DFT results

| crystal | space group | case | theory | remark | result |
|---|---|---|---|---|---|
| C₈H₁₆O₅Sn | C2/c, #15 | - | r2SCAN+rVV10 | - | electron m* (∥ b) 16 m₀ |
| Y5Sn2Bi2 | Cmce | - | r2SCAN+rVV10 | - | elastic stiffness constant C44 32.6 GPa; elastic stiffness constant C55 39.2 GPa; elastic stiffness constant C66 16.9 GPa |
| In₄CaSr₂Ba | R-3m, #166 | - | DFT (r2SCAN) | - | elastic stiffness constant C11 58.3 GPa; elastic stiffness constant C12 19.8 GPa; elastic stiffness constant C13 15.3 GPa; elastic stiffness constant C33 50.9 GPa; elastic stiffness constant C44 16.3 GPa; elastic stiffness constant C14 -9.2 GPa |
| TaNi12Ge3 | P4/mmm | - | DFT (PBEsol) | - | net magnetic moment μ 0.00 Bohr magnetons per atom |
| erbium arsenide on top of silicon (110) | - | - | DFT (r2SCAN) | - | interfacial energy γ 1.19 J m-2 |
| SbAsO₄ | P2₁/c, #14 | - | DFT (r2SCAN) | - | EFG Vzz (Sb) -26.1 ×10²¹ V/m²; asymmetry parameter η of the Sb EFG tensor 0.34; Sb quadrupolar coupling constant CQ (absolute value) 342 MHz; highest-frequency Sb NQR line 100 MHz; EFG Vzz (As) -10.6 ×10²¹ V/m²; asymmetry parameter η of the As EFG tensor 0.26 |
| Ga₃Y₂Si | Pmm2, #25 | - | DFT (r2SCAN) | - | ε2^inter(3 eV) 14; ε2^inter(5 eV) 9.7 |
| amorphous 50SnO₂–30SiO₂–20WO₃ (mol%) | - | - | r2SCAN+rVV10 | a learned potential made the glass; this method failed its lab check; its conductivities tend to be low | κAF at 300 K 0.516 W/(m K); coefficient of thermal diffusivity at 300 K 0.257 mm²/s |
| NbGe | P2₁3, #198 | - | DFT (r2SCAN) | - | phonon free energy Fph(50 K) 33 meV/atom; phonon free energy Fph(100 K) 30 meV/atom; phonon free energy Fph(200 K) 13 meV/atom; phonon free energy Fph(298 K) -15 meV/atom; phonon free energy Fph(600 K) -142 meV/atom; phonon free energy Fph(1000 K) -370 meV/atom |
| Ni₆Li₂₀N₉ | P-62m, #189 | double counting: fixed, bands: r2scan, kelvin: 600 | r2SCAN+DMFT at 600 K with a fixed double counting, paramagnetic | - | band gap of the paramagnetic state from DMFT 0.0 eV; maximum single-axis long-lived local moment of the paramagnetic phase from DMFT 0.47 μB; largest equal-time local moment ⟨m_z²⟩^(1/2) from dynamical mean-field theory (DMFT) 1.11 μB |
| Ga₆InP₇ | R3m, #160 | - | PET-OMAD-S (machine-learned potential) | - | C44 35.82 GPa; Poisson's ratio νH in the Hill approximation 0.268; HV (empirical estimate) 6.287 GPa; polycrystalline longitudinal sound velocity 5.546 km s⁻¹; polycrystalline shear wave velocity 3.123 km s⁻¹; Debye temperature ΘD from the average sound velocity 375.9 K |
| UInSr₂S₆ | R3, #146 | - | r2SCAN+rVV10 | - | first-neighbor distance r(In–S) 2.57 Å; first-neighbor distance r(U–S) 2.59 Å; first-neighbor distance r(Sr–S) 2.96 Å |
| Al₁₀Fe₂Tb | Cmcm, #63 | - | DFT (r2SCAN) | - | modulus of rigidity (G) 76.4 GPa; Young's modulus E 184 GPa; transverse contraction ratio 0.20; theoretical density 4.49 g/cm^3; bulk modulus 102 GPa; universal anisotropy index (5G_V/GR + KV/KR − 6) 0.10 |
| ZnCuTi₂ | Cmmm, #65 | - | hybrid DFT (HSE06) | - | net magnetic moment μ 0.51 Bohr magnetons per atom |
| calcite-type ZnCO₃ | - | Al-on-Zn substitution, at the chemical potential limit most favorable to the defect | r2SCAN with HSE06 band edges | further charges may be stable | defect formation energy of the +1 charge state for EF at the valence band edge -2.50 eV |
| C₁₂H₁₈Cl₂N₂O₂ | P-1, #2 | - | r2SCAN+rVV10 | - | conduction-band effective mass along the [101] axis 1.6 m₀; electron effective mass along a direction 19° from [100] 6.3 m₀; effective electron mass along b* 34 m₀ |
| La2Pt4AuSb3 | P-4m2 | - | DFT (r2SCAN) | - | first-neighbor distance r(Pt–Sb) 2.56 Å; first-neighbor distance r(Pt–Au) 2.67 Å; first-neighbor distance r(La–Pt) 3.47 Å |
| NiZr₅ | Cm, #8 | - | DFT (r2SCAN) | - | EFG Vzz (Ni) 4.08 ×10²¹ V/m²; asymmetry parameter η of the Ni EFG tensor 0.71; Ni quadrupolar coupling constant CQ (absolute value) 16.0 MHz; highest-frequency Ni NQR line 8.64 MHz |
| Cr₃VZr₂Nb₆ | Cmmm, #65 | - | DFT (PBEsol) | - | incompressibility 166 GPa |
| eta-carbide-type Pd₂Zr₄O | - | - | DFT (r2SCAN) | has imaginary modes; without LO-TO splitting | highest phonon wavenumber at q = 0 (without LO–TO splitting) 372 cm-1 |
| GaRhAg₂ | P4/mmm, #123 | - | DFT (r2SCAN) | - | incompressibility 145 GPa |
| gallium nitride channel with an a-Sr₀.₉Al₀.₁O₁.₀₅ dielectric | - | - | r2SCAN with hybrid band edges | a learned potential made the glass | valence band offset (barrier for holes) 0.041 eV |
| SnPdRhHf | F-43m, #216 | - | DFT (r2SCAN) | - | R at λ = 450 nm 48 %; R at λ = 550 nm 42 %; R at λ = 633 nm 39 %; R at λ = 650 nm 37 % |
| ZnNaKS₂ | C2/c, #15 | - | DSH | - | calculated band gap Eg 4.56 eV |